## Li$_2$PdP$_2$ (I4$_1$/amd)
GGA-PBEsol results
cell volume V (Z = 4): 275.0 Å³

## Li$_2$MgSe$_2$ (P-3m1)
r²SCAN+rVV10 results
cell volume V (5 atoms): 92.45 Å³

## NiTiSb (F-43m)
LDA results
cell volume (Z = 4): 196.2 Å³
volume per atom: 16.35 Å³

## SrW2Si2C (P4/mmm)
r²SCAN results
unit cell volume: 99.18 Å³
number of formula units Z: 1
volume per atom: 16.53 Å³

## Ga2Si2O7 (C2/c)
r²SCAN results
cell volume: 486.2 Å³
number of atoms in the cell: 44

## MoMn$_3$S$_4$ (P-43m)
SOGGA results
remark: doubtful
unit cell volume (Z = 1): 148.3 Å³

## K₂RuF₆ (P3̄m1, trigonal)
GGA-PBEsol results
conventional cell volume (9 atoms): 131.6 Å³
volume per atom: 14.62 Å³

## ordered Ga$_{0.5}$Al$_{0.5}$Sb (Pmn2$_1$)
GGA-PBEsol results
unit cell volume (8 atoms): 230.6 Å³

## lanthanum orthoantimonate (I4$_1$/a)
SG4 results
unit cell volume (Z = 4): 337.8 Å³
volume per atom: 14.07 Å³

## Rb$_2$Be$_2$O$_3$ (Pnma)
r²SCAN+rVV10 results
volume of the unit cell (Z = 4): 429.0 Å³

## V$_2$Al$_5$ (P4/mbm)
GGA-PBEsol results
unit cell volume: 217.3 Å³
number of atoms in the cell: 14

## germanium(II) sulfide (Fm-3m)
LDA results
volume of the conventional unit cell (8 atoms): 147.7 Å³